Simulation summary

We ran PET-OMAD-S (machine-learned potential) on MgGa₂SiAs₄ [Aem2] and found that its total energy with respect to the I4̄2m-ordered phase is 22.52 meV atom⁻¹.